We ran r²SCAN+rVV10 with HSE06 band edges on O on S's site in ZrS3 in Cmcm (site 4c at 0 0.72 0.25, in the growth that favours it most) and found that its energy of formation for net charge 0 with the electron chemical potential at the VBM is 1.32 eV.
When Mg2Sc in Cmcm is calculated with DFT-r2SCAN, the magnetic moment per atom is 0.07 μ_B/atom.
When Sr8Bi4H2O in I4/mmm is calculated with DFT-HSE06, the computed band gap Eg is 1.50 eV.
We ran r²SCAN+U shifted to the HSE06 gap on MgO6V2Zr in P1 and found that its photon energy at which the direct absorption coefficient reaches 1 μm⁻¹ is 2.94 eV, its computed onset energy in excess of the band gap Eg is 0.06 eV, its photon energy at which the direct absorption coefficient reaches 10 μm⁻¹ is 3.01 eV, its direct optical absorption coefficient α at λ = 589 nm is 0.00 per μm and its η_max of an ideal 0.5 μm thick solar cell (direct transitions only) is 4.8 %.
We ran DFT-r2SCAN on AlIr2Mg3 in Fd-3m and found that its Vzz(Mg) is -2.88 ×10²¹ V/m², its ηQ(Mg) is 0.32, its Mg NQCC (absolute value) is 13.9 MHz, its highest zero-field quadrupole resonance frequency of the Mg nuclei is 4.08 MHz, its Vzz(Al) is -1.76 ×10²¹ V/m² and its ηQ(Al) is 0.00.
When PdSe2Sn in Pmn2_1 is calculated with DFT-HSE06, the computed band gap including spin-orbit coupling is 0.00 eV.
When Cs4TlPu3O12 in C2/m is calculated with DFT-r2SCAN, the volume magnetization μ0M is 0.097 T.
When MnNi2Pt8 in C2/m is calculated with DFT-r2SCAN, the Ni NQCC (absolute value) is 17.1 MHz and the highest zero-field quadrupole resonance frequency of the Ni nuclei is 8.61 MHz.